First-principles data

We ran r2SCAN meta-GGA on SrZr(BO3)2 in R-3 and found that its density ρ is 4.02 g/cm3, its decomposition energy ΔEd (compound minus competing phases) is -7 meV atom⁻¹ and its cohesive energy of the solid is 6.84 eV atom⁻¹.
When Mn1 O7 Sn1 Sr3 in I4mm is calculated with r2SCAN+U, the volume is 13.2 A^3/atom.
When Ag1 I6 Np1 in C2/m is calculated with r2SCAN+rVV10, the heat of formation is -0.73 eV atom⁻¹.
When HP-bismuth sesquioxide is calculated with r2SCAN meta-GGA, the highest longitudinal-optic (LO) polar mode frequency is 612 cm-1.
When Al1 Ba1 Ga1 Pd2 in P4/nmm is calculated with r2SCAN meta-GGA, the C11 is 93.0 GPa, the C12 is 52.5 GPa, the C13 is 55.4 GPa, the C33 is 52.0 GPa, the C44 is 33.4 GPa and the C66 is 5.2 GPa.
We ran HSE06 + SOC on Ga2 Mg2 Se5 in P-3m1 and found that its intrinsic Seebeck coefficient at 900 K with DOS scattering is -700 μV/K.
We ran r2SCAN meta-GGA on Co2 Y1 Zn5 in Immm and found that its Co–Zn nearest-neighbor distance is 2.41 Å and its Y–Co nearest-neighbor distance is 2.94 Å.
We ran r2SCAN+U on Cr1 F1 O4 S1 in P-1 and found that its average phonon frequency of the Cr atoms is 320 cm-1, its average phonon frequency of the S atoms is 695 cm-1, its average phonon frequency of the O atoms is 536 cm-1 and its average phonon frequency of the F atoms is 340 cm-1.
We ran r2SCAN+rVV10 on CaAl(HPO4)(PO4)·2H2O in P2_1 and found that its density ρ is 2.38 g/cm3, its decomposition energy ΔEd (compound minus competing phases) is 35 meV atom⁻¹ and its cohesive energy of the solid is 5.01 eV atom⁻¹.
When Zn on Si's site next to interstitial Si in diamond cubic Si in Fd-3m is calculated with HSE06 hybrid DFT (remark: Zn_Si–Si_i(+2) has rearranged away from the named sites), the pairing energy for Fermi level at the valence band maximum (positive means attraction) is 3.63 eV.
We ran r2SCAN meta-GGA on a neutral Be vacancy in Be1 Cd3 S2 Te2 in R3m (32-atom cell, from the pure elements) and found that its formation enthalpy is 2.61 eV.
We ran r2SCAN meta-GGA on Al3 Pt4 Zn1 in I4/mmm and found that its computed energy band gap is 0.00 eV.
When a neutral Ru vacancy in V7Ru in Im-3m (32-atom cell, Ru-rich) is calculated with PET-MAD-S 1.6 (machine-learned potential), the formation enthalpy is 4.53 eV.
We ran r2SCAN+U on Ba3La2Cr2Ti3O15 in Cmmm and found that its DOS effective mass md* of the conduction band is 5.3 mₑ, its effective DOS Nc (T = 300 K) is 3e+20 per cm³, its E(next same-spin CB) − E(lowest CB) is 0.00 eV, its hole effective mass mp* is 6.9 mₑ, its density-of-states mass md* for holes is 10 mₑ and its VB effective density of states at 300 K is 8.2e+20 per cm³.
When an orthorhombic FeAl3Si2(001)/tetragonal CdZnTe2(001) [zincblende (100)] stack, fit 3 is calculated with r2SCAN+rVV10 (remark: this method failed a lab check: work of separation), the interface separation energy is 1.38 J m⁻².
When n-type conduction in Cu2 Ge1 Mg1 Te4 in I-42m is calculated with HSE06 + SOC, the thermopower S with 1e+18 carriers/cm³ at 900 K is -273 μV/K, the thermopower S with 1e+19 carriers/cm³ at 900 K is -384 μV/K, the thermopower S with 1e+20 carriers/cm³ at 900 K is -210 μV/K and the thermopower S with 1e+21 carriers/cm³ at 900 K is -88 μV/K.
When Bi1 Cl6 K1 Mn1 in P312 (spins alternating (0001) planes) is calculated with r2SCAN meta-GGA, the computed energy band gap is 3.60 eV.
When O4 Ru1 Y1 in P2_1/c is calculated with r2SCAN meta-GGA, the average on-site plus induced spin moment μs per Ru is 2.56 Bohr magnetons.
We ran an estimate of Ce³⁺'s light (r2SCAN+U ΔSCF and a learned potential's force constants) on lanthanum dicyanamide (LaC6N9) in Cmcm and found that its estimated Stokes shift for trivalent cerium is 0.49 eV and its predicted full width at half maximum of each of the two Ce³⁺ emission sub-bands at 300 K is 297 meV.
We ran r2SCAN with HSE06 band edges on LaSn3 on AlSb(001) (remark: this method failed its lab check) and found that its Schottky barrier Φn is 0.75 eV and its Schottky barrier Φp is 0.82 eV.
When F on O's site in Al4SnO7 in Pmn21 (site 4b at 0.15 0.2 0.66, in the growth that favours it most) is calculated with r2SCAN with HSE06 band edges, the defect formation energy at mid-gap is 0.65 eV.
We ran r2SCAN meta-GGA on Ga2 Hf1 Mo2 in P4/mbm and found that its magnitude of the Mo quadrupole coupling constant is 3.10 MHz, its highest Mo NQR frequency is 0.894 MHz, its main component Vzz of the EFG tensor at Ga is -1.22 ×10²¹ V/m², its Ga-site field-gradient asymmetry parameter is 0.34, its magnitude of the Ga quadrupole coupling constant is 5.04 MHz and its highest Ga NQR frequency is 2.57 MHz.
We ran r2SCAN+U on ZnMnF4 in C2/c and found that its magnetic moment is 0.00 μ_B/atom.
When scheelite-type SrZnF4 is calculated with r2SCAN meta-GGA, the % change in a per 1% change in cell volume is 0.29 and the relative change in cell parameter c (%) for a relative volume change of 1% is 0.41.
When Al3 Au2 Sr1 in C2/m is calculated with r2SCAN meta-GGA, the Drude plasma energy ħΩ_p is 4.46 eV, the Fermi velocity vF (rms) is 6.16 ×10⁵ m/s, the electrical resistivity times electron MFP is 16.5 ×10⁻¹⁶ Ω m², the smallest principal plasma frequency is 3.25 eV, the maximum plasma frequency is 5.54 eV and the ρ × λ (best axis) is 11.7 ×10⁻¹⁶ Ω m².
When Ga1 S6 Sc3 in Cmc2_1 is calculated with r2SCAN meta-GGA, the C11 is 169 GPa, the C12 is 37.2 GPa, the C13 is 44.8 GPa, the C22 is 128 GPa, the C23 is 34.6 GPa and the C33 is 165 GPa.
When W3Rh5 in Amm2 (at 6 GPa) is calculated with r2SCAN+SOC, the computed energy band gap is 0.00 eV.
When Cu2 La2 Pd3 in Cmcm is calculated with r2SCAN meta-GGA, the 3d orbital population per Cu atom (occupied states) is 9.7 and the occupied Cu 3d band centre relative to EF is -2.63 eV.
When Cl2 Cu1 Fe1 I2 in P1 is calculated with r2SCAN+U+rVV10, the volume is 29.8 A^3/atom.
We ran r2SCAN+rVV10 on rhombohedral yttrium oxide chloride (at 600 K) and found that its ω at 50% κph accumulation is 76 cm-1 and its ω at 90% κph accumulation is 157 cm-1.
We ran r2SCAN+rVV10 on Br8 Cs1 Np1 Sn2 in P-1 and found that its hole mass along an axis tilted 3° from [1−10] is 1.9 mₑ and its hole mass along an axis tilted 5° from [110] is 34 mₑ.
We ran r2SCAN meta-GGA on the Tl 4f photoelectron line of Pt2 Se3 Tl1 in P-3m1 (reference: thallium, in space group 194) and found that its EB measured from E_VBM is 117.70 eV, its chemical shift of the core level is -0.10 eV, its initial-state core-level shift is -0.75 eV and its screening correction to the initial-state core-level shift is 0.65 eV.